Computed values

Within r2SCAN+rVV10, a Cu₂ZnGeSe₄(101)/WS₂(0001) stack is found to have a work of separation of 0.24 J/m², a shortest distance across of 3.32 Å and an interface dipole of -0.03 eV. I4/mcm CuAl2(211) on P4/nmm BiOF(001) was studied in r2SCAN+rVV10 (remark: this method failed a lab check: work of separation), where its work of separation equals 1.14 J/m². the SrO(110) (rock salt type)/W(110) interface was studied in r2SCAN+rVV10 (remark: this method failed a lab check: a work of adhesion's change between two substrates), where its work of separation equals 1.82 J/m², its work of adhesion (at most twice the metal's surface energy) equals 1.82 J/m² and its contact angle equals 122 degrees. Fm-3m NiSi2(110) on Cmcm BaPd(010) was studied in r2SCAN+rVV10, where its work of separation equals 1.22 J/m², its shortest distance across equals 3.05 Å and its contact potential equals 2.55 eV. a Pt(110)/BiCuS₂(100) stack, coincidence cell 3 was studied in r2SCAN+rVV10 (remark: this method failed a lab check: work of separation), where its work of separation equals 2.33 J/m². a SrTiO₃(110)/LaScO₃(100) stack was studied in r2SCAN+rVV10, where its work of separation equals 2.84 J/m², its shortest distance across equals 1.96 Å and its interface dipole equals 0.249 eV. a LiPd(10-10)/Ir₃Si₄(100) stack was studied in r2SCAN+rVV10, where its work of separation equals 3.37 J/m², its shortest distance across equals 2.32 Å and its contact potential equals -0.0786 eV. a HfO₂(010) [Pbca]/4H SiC(11-20) stack was studied in r2SCAN+rVV10, where its work of separation equals 4.31 J/m², its shortest distance across equals 1.66 Å and its interface dipole equals -0.274 eV. Within r2SCAN+rVV10, a HfS₂(0001)/SrF₂(111) stack is found to have a work of separation of 0.24 J/m², a shortest distance across of 2.99 Å and an interface dipole of 0.14 eV. a Sn(100)/Zr(10-11) stack was studied in r2SCAN+rVV10, where its work of separation equals 3.08 J/m², its shortest distance across equals 2.97 Å and its contact potential equals 0.252 eV. a Pt(111)/PbI₂(0001) [4H polytype] stack was studied in r2SCAN+rVV10 (remark: this method failed a lab check: work of separation), where its work of separation equals 0.576 J/m². a HfTe₃(001)/HfN(100) stack was studied in r2SCAN+rVV10, where its work of separation equals 1.45 J/m², its shortest distance across equals 3.04 Å and its contact potential equals 2.96 eV. Fdd2 Ba3P4(110) on F-43m ZnS(100) was studied in r2SCAN+rVV10, where its work of separation equals 0.863 J/m², its shortest distance across equals 2.25 Å and its interface dipole equals -1.65 eV. Bi(0001) on NaCl(001) (rock salt structure) was studied in r2SCAN+rVV10 (remark: this method failed a lab check: a work of adhesion's change between two substrates), where its work of separation equals 0.21 J/m², its work of adhesion (at most twice the metal's surface energy) equals 0.21 J/m² and its contact angle equals 110 degrees. P63/mmc Ti2InN(0001) on P-3m1 SrMg2Bi2(0001) was studied in r2SCAN+rVV10 (remark: this method failed a lab check: work of separation), where its work of separation equals 2.05 J/m². Within r2SCAN+rVV10, C2/m Nb2Se(100) on Pm-3m BaSnO3(110) (remark: this method failed a lab check: work of separation) is found to have a work of separation of 2.04 J/m². Within r2SCAN+rVV10, Pnma NiSi(001) on I41/amd ZrSiO4(110) (remark: this method failed a lab check: work of separation) is found to have a work of separation of 1.13 J/m². Within r2SCAN+rVV10, the TiO₂(001) (anatase structure)/Al(001) interface (remark: this method failed its lab check) is found to have a work of separation of 1.16 J/m², a work of adhesion (at most twice the metal's surface energy) of 1.16 J/m² and a contact angle of 92 degrees. Within r2SCAN+rVV10, the Si-terminated CoSi(111) (FeSi type)/Hf(0001) interface (remark: this method failed its lab check) is found to have a work of separation of 4.54 J/m², a work of adhesion (at most twice the metal's surface energy) of 4.33 J/m² and a contact angle of 0 degrees. Within r2SCAN+rVV10, P63/mmc Ti3SiC2(0001) on Cmmm BiTi8O7(010) is found to have a work of separation of 3.31 J/m², a shortest distance across of 2.42 Å and a contact potential of 1.70 eV. Within r2SCAN+rVV10, a Sr₃SiO(100)/GeS(001) stack is found to have a work of separation of 1.27 J/m² and a shortest distance across of 2.21 Å. Within r2SCAN+rVV10, Pnma CaZrO3(010) on I-42m Cu2CdSnS4(001) is found to have a work of separation of 0.910 J/m², a shortest distance across of 1.97 Å and an interface dipole of -0.161 eV. the Y₂O₃(110) (bixbyite type)/Co(0001) interface was studied in r2SCAN+rVV10 (remark: this method failed a lab check: a work of adhesion's change between two substrates), where its work of separation equals 1.30 J/m², its work of adhesion (at most twice the metal's surface energy) equals 1.30 J/m² and its contact angle equals 119 degrees. a SnF₄(001)/Cu₂CdSnTe₄(001) stack was studied in r2SCAN+rVV10, where its work of separation equals 0.239 J/m², its shortest distance across equals 2.36 Å and its interface dipole equals 1.98 eV.